Simulation summary

Q: What does DFT (r2SCAN) give for Au2Pd5Fe (I4/mmm)?
A: The orbital-resolved DOS at E_F for Fe 3d (eV⁻¹ per Fe atom) is 1.34, the orbital-resolved DOS at E_F for Pd 4d (eV⁻¹ per Pd atom) is 0.61 and the orbital-resolved DOS at E_F for Au 5d (eV⁻¹ per Au atom) is 0.12.

Task: estimate the DFT (r2SCAN) result for Al5InTi6 (Immm).
Answer: orbital-resolved DOS at E_F for Ti 3d (eV⁻¹ per Ti atom) 1.15, orbital-resolved DOS at E_F for In 5s (eV⁻¹ per In atom) 0.007, orbital-resolved DOS at E_F for In 5p (eV⁻¹ per In atom) 0.18 and orbital-resolved DOS at E_F for Al 3p (eV⁻¹ per Al atom) 0.16

Task: estimate the DFT (r2SCAN) result for PtNi2Sc4 (R-3m).
Answer: orbital-resolved DOS at E_F for Sc 3d (eV⁻¹ per Sc atom) 0.59, orbital-resolved DOS at E_F for Ni 3d (eV⁻¹ per Ni atom) 0.42 and orbital-resolved DOS at E_F for Pt 5d (eV⁻¹ per Pt atom) 0.18

Task: estimate the r2SCAN+rVV10 result for BiY7Se5 (Cmcm).
Answer: orbital-resolved DOS at E_F for Y 4d (eV⁻¹ per Y atom) 0.79, orbital-resolved DOS at E_F for Bi 6s (eV⁻¹ per Bi atom) 0.010, orbital-resolved DOS at E_F for Bi 6p (eV⁻¹ per Bi atom) 0.067 and orbital-resolved DOS at E_F for Se 4p (eV⁻¹ per Se atom) 0.062

Task: estimate the DFT (r2SCAN) result for AuNb5Ti6 (Immm).
Answer: orbital-resolved DOS at E_F for Ti 3d (eV⁻¹ per Ti atom) 1.30, orbital-resolved DOS at E_F for Nb 4d (eV⁻¹ per Nb atom) 1.20 and orbital-resolved DOS at E_F for Au 5d (eV⁻¹ per Au atom) 0.12

Task: estimate the DFT (r2SCAN) result for MgRh3Si7 (R-3c).
Answer: orbital-resolved DOS at E_F for Rh 4d (eV⁻¹ per Rh atom) 0.15 and orbital-resolved DOS at E_F for Si 3p (eV⁻¹ per Si atom) 0.20

Task: estimate the DFT (r2SCAN) result for Zn5Rh (Immm).
Answer: orbital-resolved DOS at E_F for Rh 4d (eV⁻¹ per Rh atom) 0.33 and orbital-resolved DOS at E_F for Zn 3d (eV⁻¹ per Zn atom) 0.005

Q: What does DFT (r2SCAN) give for Al2Au2Pr (P4/nmm)?
A: The orbital-resolved DOS at E_F for Pr 5d (eV⁻¹ per Pr atom) is 1.01, the orbital-resolved DOS at E_F for Au 5d (eV⁻¹ per Au atom) is 0.10 and the orbital-resolved DOS at E_F for Al 3p (eV⁻¹ per Al atom) is 0.41.

Task: estimate the r2SCAN+U result for YAg2CuF8 (P-1).
Answer: orbital-resolved DOS at E_F for Ag 4d (eV⁻¹ per Ag atom) 1.33, orbital-resolved DOS at E_F for Y 4d (eV⁻¹ per Y atom) 0.019, orbital-resolved DOS at E_F for Cu 3d (eV⁻¹ per Cu atom) 0.018 and orbital-resolved DOS at E_F for F 2p (eV⁻¹ per F atom) 0.14

Task: estimate the DFT (r2SCAN) result for Pt3Co2La8 (C2/m).
Answer: orbital-resolved DOS at E_F for La 5d (eV⁻¹ per La atom) 0.85, orbital-resolved DOS at E_F for La 4f (eV⁻¹ per La atom) 0.085, orbital-resolved DOS at E_F for Co 3d (eV⁻¹ per Co atom) 0.19 and orbital-resolved DOS at E_F for Pt 5d (eV⁻¹ per Pt atom) 0.070